Calculated properties

## CaCeHfPN$_{5}$ (space group Fmmm)
HSE06 results
calculated bandgap energy: 1.82 eV

## Ce3PuO4Cl4 (space group P4mm)
HSE06 results
max. abs. magnetic moment per Pu atom (within atomic spheres): 4.41 Bohr magnetons
max. abs. magnetic moment per Ce atom (within atomic spheres): 0.94 Bohr magnetons

## InGe2NbO8 (space group I-4m2)
r2SCAN results
max. EO coefficient r$_{ij}$: 4.24 pm/V
largest product of the cubed refractive index and the Pockels coefficient: 42.2 pm/V
maximum electro-optic figure of merit n³r/ε (ε along the field): 2.42 pm/V

## K$_{3}$Sc$_{3}$SnSe$_{8}$ (space group R$\bar{3}$m)
r2SCAN+rVV10 results
E$_{hull}$: 10 meV atom⁻¹
atomization energy per atom: 4.29 eV atom⁻¹
volumetric mass density: 4.07 g/cm³
formation energy with SOC: -1.590 eV atom⁻¹

## Ni$_{3}$Zn$_{2}$ (space group R$\bar{3}$m)
r2SCAN results
Ni 3d electron count per atom (filled states): 9.0
occupied Ni 3d band centre relative to E$_{F}$: -1.61 eV
Zn 3d electron count per atom (filled states): 10
occupied Zn 3d band centre relative to E$_{F}$: -7.40 eV

## LaAcFeN$_{3}$ (space group P2$_{1}$/m)
r2SCAN results
hole mass along the b-axis: 1.4 m0
hole eff. mass (2° from a): 1.8 m0
hole effective mass at 2° from the normal to the ab plane: 6.7 m0

## Zn2AlO2N (space group Cmc21)
HSE06 results
remark: or more
min[E$_{CB2}$(k) − E$_{CB1}$(k)] for k near the CBM (HSE06): 3 eV

## RbYTe2 (space group P63/mmc), at 600 K
r2SCAN+rVV10 results
frequency at 50% cumulative lattice thermal conductivity: 47 cm-1
frequency at 90% cumulative lattice thermal conductivity: 95 cm-1